Calculations on Sn on In's site in SrIn2Se4 in Fddd (site 32h at 0.12 0.25 0.49, in the growth that favours it most) with r2SCAN+rVV10 with HSE06 band edges yield an E_f(q = +1, EF = E_VBM) of -1.11 eV and an E_f(q = -1, EF = E_VBM) of 2.71 eV. Calculations on a fluorine-on-oxygen substitution (F(O)) in orthorhombic ordered Sn0.875Ge0.125O2 in Immm (site 8l at 0 0.19 0.38, in the growth that favours it most) with r2SCAN with HSE06 band edges yield an E_f(q = +1, EF = E_VBM) of -2.45 eV and an E_f(q = 0, EF = E_VBM) of 0.36 eV. With r2SCAN with HSE06 band edges, we obtain for a chlorine-on-oxygen substitution (Cl(O)) in trigonal Ca2MgO3 in P-3m1 (site 2d at 1/3 2/3 0.85, in the growth that favours it most) (remark: further charges may be stable) an E_f(q = +1, EF = E_VBM) of -2.14 eV and an E_f(q = 0, EF = E_VBM) of 3.55 eV. Calculations on a magnesium-on-lithium antisite (Mg(Li)) in hexagonal LiMg2RuH7 in P6_3/mmc (in equilibrium with the phases into which the crystal would decompose) with r2SCAN with HSE06 band edges yield an E_f(q = +1, EF = E_VBM) of -3.14 eV and an E_f(q = 0, EF = E_VBM) of 1.36 eV. With r2SCAN with HSE06 band edges, we obtain for a germanium-on-mercury antisite (Ge(Hg)) in monoclinic Ag2HgGeS4 in Pc (in the growth that favours it most) (remark: further charges may be stable) an E_f(q = +2, EF = E_VBM) of -0.98 eV, an E_f(q = +1, EF = E_VBM) of -0.10 eV and an E_f(q = 0, EF = E_VBM) of 0.70 eV. With r2SCAN with HSE06 band edges, we obtain for an aluminum-on-zinc substitution (Al(Zn)) in tetragonal YZnAsO in P4/nmm (in the growth that favours it most) (remark: further charges may be stable) an E_f(q = +1, EF = E_VBM) of 0.91 eV and an E_f(q = -1, EF = E_VBM) of 4.29 eV. Calculations on a hydrogen interstitial (H(i)) in orthorhombic Bi2O2(TeO3) in Aem2 (in the growth that favours it most) with r2SCAN+rVV10 with HSE06 band edges yield an E_f(q = +1, EF = E_VBM) of -1.75 eV and an E_f(q = -1, EF = E_VBM) of 4.05 eV. Calculations on a copper-on-arsenic antisite (Cu(As)) in keutschite (AgCu2AsS4) (in the growth that favours it most) with r2SCAN with HSE06 band edges yield an E_f(q = -3, EF = E_VBM) of 4.17 eV and an E_f(q = -4, EF = E_VBM) of 5.95 eV. Calculations on the tantalum self-interstitial (Ta(i)) in corundum-type Mg4Ta2O9 (in the growth that favours it most) with r2SCAN with HSE06 band edges (remark: further charges may be stable) yield an E_f(q = -1, EF = E_VBM) of 11.54 eV. With r2SCAN+rVV10 with HSE06 band edges, we obtain for an oxygen-on-nitrogen substitution (O(N)) in triclinic C9H10N4S2 in P-1 (site 2i at 0.39 0.29 0.87, in equilibrium with the phases into which the crystal would decompose) (remark: further charges may be stable) an E_f(q = +1, EF = E_VBM) of 0.94 eV, an E_f(q = 0, EF = E_VBM) of 2.96 eV and an E_f(q = -1, EF = E_VBM) of 4.99 eV. With r2SCAN with HSE06 band edges, we obtain for interstitial H in MgZn2(AsO4)2 in P21/c (in the growth that favours it most) an E_f(q = +1, EF = E_VBM) of -2.07 eV, an E_f(q = 0, EF = E_VBM) of 1.90 eV and an E_f(q = -1, EF = E_VBM) of 5.37 eV. With r2SCAN+rVV10 with HSE06 band edges, we obtain for a selenium-site vacancy (V(Se)) in rhombohedral ordered Mg0.5Zn0.5Te0.5Se0.5 in R3m (in the growth that favours it most) an E_f(q = +2, EF = E_VBM) of 0.71 eV, an E_f(q = +1, EF = E_VBM) of 1.68 eV, an E_f(q = 0, EF = E_VBM) of 2.13 eV, an E_f(q = -1, EF = E_VBM) of 4.34 eV and an E_f(q = -2, EF = E_VBM) of 7.01 eV. With r2SCAN with HSE06 band edges, we obtain for a copper-on-yttrium antisite (Cu(Y)) in orthorhombic YCuS2 in Pnma (in the growth that favours it most) an E_f(q = -2, EF = E_VBM) of 2.96 eV. With r2SCAN+rVV10 with HSE06 band edges, we obtain for F on Te's site in Mg3HgTe4 in P-43m (in the growth that favours it most) an E_f(q = +1, EF = E_VBM) of 0.62 eV, an E_f(q = 0, EF = E_VBM) of 2.41 eV and an E_f(q = -1, EF = E_VBM) of 3.18 eV. With r2SCAN with HSE06 band edges, we obtain for K on Ba's site in double perovskite Ba2YSbO6 in Fm-3m (in the growth that favours it most) (remark: further charges may be stable) an E_f(q = +1, EF = E_VBM) of 1.50 eV, an E_f(q = 0, EF = E_VBM) of 1.18 eV and an E_f(q = -1, EF = E_VBM) of 1.79 eV. Calculations on Hf vacancy in HfSe3 in P21/m (in the growth that favours it most) with r2SCAN+rVV10 with HSE06 band edges yield an E_f(q = -1, EF = E_VBM) of 3.39 eV, an E_f(q = -2, EF = E_VBM) of 3.96 eV and an E_f(q = -3, EF = E_VBM) of 5.25 eV.